First-principles data

| Formula | Symmetry | Case | Theory | Specific surface energy [J m⁻²] |
|---|---|---|---|---|
| Ga2ZnS4 | Fd-3m | (311)-oriented surface | PBEsol | 0.46 |